Simulation summary

At the r²SCAN level, LaCuSiN (#129) shows an energy above hull (E_hull) of 1 meV per atom, a cohesive energy (E_coh) of 5.35 eV atom⁻¹, a DOS(EF) of 0.23 per eV per atom, an unrenormalized Sommerfeld coefficient γ0 of 2.12 mJ/(mol K²) and a mass per unit volume of 6.43 g/cm^3. According to r2SCAN+rVV10, ordered AgTe₀.₅Se₀.₅ (#8) has an energy above hull (E_hull) of 104 meV per atom, a cohesive energy (E_coh) of 2.88 eV atom⁻¹, a DOS(EF) of 0.20 per eV per atom, an unrenormalized Sommerfeld coefficient γ0 of 0.92 mJ/(mol K²), a mass per unit volume of 6.63 g/cm^3 and a formation energy with SOC of 0.014 eV atom⁻¹.